First-principles data

HfO8Sn3 [Pmmm] | r2SCAN+D3(BJ) | volume of the unit cell: 145.8 Å³ | number of atoms in the cell: 12